Computed values

Task: estimate the PET-OMat-S (machine-learned potential) result for RbNaAsH (P3m1).
Answer: unit cell volume 110.5 Å³ and number of formula units Z 1

Q: What does MS-B86bl give for Ca3STe2 (P-3m1)?
A: The unit cell volume is 181.5 Å³ and the number of formula units Z is 1.

Q: What does GGA-PBEsol give for MgY4Ga3 (P4/mmm)?
A: The conventional cell volume is 181.8 Å³ and the number of formula units Z is 1.

Task: estimate the PET-MAD-S 1.6 (machine-learned potential) result for CdSn$_{4}$SeTe$_{4}$ (I4mm).
Answer: volume of the conventional unit cell 614.9 Å³ and number of atoms in the cell 20

Q: What does r²SCAN give for MoOsC (Pnnm)?
A: The volume of the conventional unit cell (12 atoms) is 139.7 Å³.

Q: What does r2SCAN+U give for K$_{4}$MnMo$_{3}$O$_{12}$ (P$\bar{1}$)?
A: The unit cell volume (40 atoms) is 707.2 Å³.

Q: What does GGA-PBEsol give for Sn$_{2}$GeTe$_{3}$ (P$\bar{3}$m1)?
A: The unit cell volume (Z = 1) is 174.5 Å³.

Task: estimate the r²SCAN result for K$_{2}$NaNbOF$_{5}$ (I4mm).
Answer: unit-cell volume 307.2 Å³ and number of atoms in the cell 20

Task: estimate the r²SCAN result for CaZnGe2N4 (I-4).
Answer: volume of the conventional unit cell 199.4 Å³ and number of formula units Z 2

Q: What does r²SCAN give for CoAgAl (P3m1)?
A: The unit cell volume is 43.15 Å³, the number of atoms in the cell is 3 and the volume per atom is 14.38 Å³.

Task: estimate the r2SCAN+rVV10 result for K4Mg2OsNbO6F6 (I4/mmm).
Answer: cell volume V 498.8 Å³ and number of formula units Z 2

Task: estimate the GGA-PBEsol result for NaVOSe (Pmm2).
Answer: conventional cell volume (Z = 1) 75.57 Å³